Calculated properties

crystal; symmetry; method; result
RbAg3Al2; P6/mmm, No. 191; r2SCAN meta-GGA; unit cell volume (6 atoms) 131.6 Å³
Er4Co3Ga16; P4/mmm; r2SCAN meta-GGA; "unit cell volume 385.9 Å³; number of formula units Z 1"
BaCaB2O5; C2; SevenNet-0 (machine-learned potential); "unit cell volume (Z = 2) 257.2 Å³; volume per atom 14.29 Å³"
PbVO3Cl; Pnma, No. 62; HSE06 hybrid DFT; unit cell volume (Z = 4) 412.3 Å³
Ti5Re3; Pmm2; PET-OMAD-S (machine-learned potential); "unit cell volume 122.5 Å³; number of atoms in the cell 8"
GaAl3N4; Pm; DFT (PBEsol); "unit cell volume 85.51 Å³; number of atoms in the cell 8; volume per atom 10.69 Å³"
Fe5CoTe6; P-3m1, No. 164; MACE-MPA-0 (machine-learned potential); "unit cell volume 219.9 Å³; number of formula units Z 1"
AlTiTaN4; Imma, No. 74; r2SCAN meta-GGA; "unit cell volume 611.5 Å³; number of atoms in the cell 56"
GeSi2O6; C222; PET-MAD-S 1.6+D3(BJ) (machine-learned potential); unit cell volume (18 atoms) 259.8 Å³
Ac4MgCr3O12; P-1; r2SCAN+U; "unit cell volume 246.0 Å³; number of formula units Z 1"
NbVC2; R-3m; SevenNet-l3i5 (machine-learned potential); "unit cell volume (hexagonal axes) 123.1 Å³; number of atoms in the cell 12"
NbV2Mn3Al6; Imm2, No. 44; r2SCAN meta-GGA; "unit cell volume 315.9 Å³; number of formula units Z 2; volume per atom 13.16 Å³"